DFT results

formula & symmetry & system & theory & remark & result \\
\hline
Ni2AgCu5 & Pmm2 & (110) surface, 4.2 Å film & r2SCAN+rVV10 & doubtful: it includes the strain energy of another functional's geometry & surface energy 1.8 J/m2 \\
Ra2CeIrO6 & Fm-3m, cubic & - & DFT-HSE06 & - & sizes of the largest moments within atomic spheres (Ir) 0.52 μB \\
Cs2KTiF6 & Immm & (101) surface, ending in half a plane of K over Cs, from the bulk band edges & DFT-HSE06 & The ionisation energy lies outside the usual range, so it may be wrong & surface electron affinity -0.9 eV \\
Ba2BiO4 & I4/mmm, tetragonal & - & DFT-r2SCAN & - & permittivity at 633 nm (ε1) 3.1; permittivity at 633 nm (ε2) 0.10 \\
BaPdPtIn5 & Imm2, orthorhombic & - & DFT-r2SCAN & - & resistivity times mean free path along worst axis 29.1 ×10⁻¹⁶ Ω m² \\
ordered Si0.5Sn0.5 & P63mc, hexagonal & - & DFT-r2SCAN & - & lowest optical phonon at the zone centre (negative if imaginary) 30.37 cm⁻¹ \\
TaTcRuSi & F-43m & - & DFT-r2SCAN & - & calculated band gap with spin-orbit coupling 0.00 eV \\
amorphous Ge0.51Ti0.49O2 & - & - & r2SCAN+rVV10 & a learned potential made the glass & density 3.84 g/cm³ \\
CsPuF5 & C2/c, monoclinic & - & DFT-r2SCAN & - & energy above hull 75 meV/atom; cohesive energy 4.80 eV/atom; density 4.20 g/cm³; formation energy with spin-orbit coupling -3.633 eV/atom \\
Sn3Si2Ge & Imm2, orthorhombic & -1.5% biaxial strain in the (001) plane & PBE0-1/3 & - & lowest optical phonon at the zone centre (negative if imaginary) 68.32 cm⁻¹ \\
Pt2Si3 & P63/mmc, hexagonal & nickel substituting for platinum (Ni_{Pt}), 1 in 16 & DFT-r2SCAN & - & substitution energy 0.5 eV \\
Zr3O & R-3c & +2% biaxial strain in the (11-20) plane & DFT-HSE06 & - & calculated band gap 0.0 eV \\
Tm2Ti2O7 & Fd-3m, cubic & - & DFT-r2SCAN & - & elastic constant (C11) 384 GPa; elastic constant (C12) 126 GPa; elastic constant (C44) 106 GPa \\
InSeO3F & P21/m, monoclinic & - & HSEsol+SOC & - & calculated band gap 4.5 eV \\
LaRhAl4 & Cmcm & - & DFT-r2SCAN & - & interband ε2 (3 eV) 14; interband ε2 (5 eV) 8.1 \\
RbK2LuBr6 & R3 & - & DFT-PBEsol & - & lowest optical phonon at the zone centre (negative if imaginary) 36.57 cm⁻¹; mean electronic relative permittivity 2.762; long-wavelength refractive index (mean over directions) 1.662; birefringence (extraordinary less ordinary index) -0.002 \\
Ir2InB2 & Fddd, orthorhombic & - & DFT-r2SCAN & - & formation energy -0.2 eV/atom \\
Na3O(NO2) & I4cm, tetragonal & - & DFT-r2SCAN & - & volume 13 Å³/atom \\
CsZnUTe3 & Cmcm, orthorhombic & - & r2SCAN+rVV10 & - & magnetisation 0.16 T \\
Fr2LiF3 & C2/m & - & DFT-r2SCAN & - & hole mass (along b) 1.4 m_e; hole mass (at 3° from the normal to the ab plane) 9.0 m_e \\
TeO3 & R-3c & electrons & HSE06 with spin–orbit coupling & - & Seebeck coefficient at 600 K (doping 1e+18 per cm³) -502 μV/K; Seebeck coefficient at 600 K (doping 1e+19 per cm³) -307 μV/K; Seebeck coefficient at 600 K (doping 1e+20 per cm³) -132 μV/K \\
layered LiRhO2 & R-3m, rhombohedral & electrons in the conduction band & r2SCAN with spin–orbit coupling & - & Seebeck coefficient at 600 K (doping 1e+18 per cm³) -766 μV/K; Seebeck coefficient at 600 K (doping 1e+19 per cm³) -568 μV/K; Seebeck coefficient at 600 K (doping 1e+20 per cm³) -371 μV/K; Seebeck coefficient at 600 K (doping 1e+21 per cm³) -184 μV/K \\
PtAg6Au5 & Immm, orthorhombic & - & DFT-r2SCAN & - & colour CIELAB (L*) 85; colour CIELAB (a*) 1; colour CIELAB (b*) 15; colour CIELAB (C*) 15 \\
BaYON & Pca21, orthorhombic & - & DFT-r2SCAN & - & nearest neighbours (Y–O) 2.24 Å; nearest neighbours (Y–N) 2.27 Å; nearest neighbours (Ba–N) 2.60 Å \\
Mn6FeIr & P4/mmm, tetragonal & - & r2SCAN with spin–orbit coupling & - & magnetic anisotropy constant 3.43 MJ/m³; magnetic anisotropy field 9.1 T; magnetic hardness parameter 2.18; bound on the energy product 180 kJ/m³; spin magnetisation 0.95 T \\
HfZr3O & P1 & - & a learned potential, quasi-harmonic to first order, on a structure that the potential relaxed and DFT didn't & - & mean linear thermal expansion at 300 K by a learned potential 6.7 10⁻⁶/K; mean linear thermal expansion from 300 to 1000 K by a learned potential 7.3 10⁻⁶/K; mean Grüneisen parameter at 300 K by a learned potential 1.33; thermal pressure coefficient at 300 K by a learned potential 2.65 MPa/K \\
ordered Hg0.5Cd0.5Se & P-4m2, tetragonal & temperature: 300, mass of: Se, mass: 32.1 & Boltzmann equation in r2SCAN+rVV10, with Se's mass set to 32.1 & - & share of the lattice thermal conductivity that is tunnelling between modes at 300 K by the Boltzmann equation in r2SCAN, with one element's mass changed 13.17 %; share of the heat-carrying phonons' scattering that is by four-phonon collisions at 300 K by the Boltzmann equation in r2SCAN, with one element's mass changed 47.8 %; free path beyond which half of the heat is carried at 300 K by the Boltzmann equation in r2SCAN, with one element's mass changed 5.0 nm; lattice thermal conductivity along a at 300 K by the Boltzmann equation in r2SCAN, with one element's mass changed 0.87 W/(m K); lattice thermal conductivity along b at 300 K by the Boltzmann equation in r2SCAN, with one element's mass changed 0.87 W/(m K); lattice thermal conductivity along c at 300 K by the Boltzmann equation in r2SCAN, with one element's mass changed 0.54 W/(m K) \\
K7Ti7SbTe13 & R3, rhombohedral & - & DFT-r2SCAN & - & formation energy -1.0 eV/atom \\
Nb6CrGa & Pm-3, cubic & - & DFT-r2SCAN & - & mean Bader charge (Nb) 0.23 e; mean Bader charge (Cr) -0.35 e; mean Bader charge (Ga) -1.01 e \\
LaNiCuGa & R3m, rhombohedral & - & DFT (LDA) & doubtful: it includes the strain energy of another functional's geometry & formation energy -0.4 eV/atom \\
CaSnO3 & Pnma & Sn 3d core level, reference: white tin, in space group 141 & DFT-r2SCAN & - & binding energy from the valence band top 484.01 eV; binding energy shift -0.89 eV; initial state part of the shift -2.69 eV; screening part of the shift 1.80 eV \\
BaCrSn2F8 & P-1, triclinic & - & DFT-HSE06 & - & calculated band gap 3.5 eV \\